Crystal; Space group; Functional; Volume of the conventional unit cell (hexagonal axes) [Å³]; Number of atoms in the cell
CoGe; No. 166; PET-OMat-S (machine-learned potential); 77.22; 6